Simulation summary

SiSeS (Ima2, no. 46) / r²SCAN / refractive index for light polarized along the a axis: 2.301 / index of refraction for b-polarized light: 1.972 / refractive index for light polarized along the c axis: 1.912
Sr2ZnP2 (Cmc21, no. 36) / r2SCAN and r2SCAN+rVV10 / refractive index for light polarized along the a axis: 2.900 / index of refraction for b-polarized light: 2.823 / refractive index for light polarized along the c axis: 2.898
C5H9DyN2O8 (C2221) / r²SCAN / refractive index for light polarized along the a axis: 1.576 / index of refraction for b-polarized light: 1.614 / refractive index for light polarized along the c axis: 1.540
PbGa2O4 (Ama2, no. 40) / r²SCAN / refractive index for light polarized along the a axis: 1.965 / index of refraction for b-polarized light: 1.946 / refractive index for light polarized along the c axis: 1.983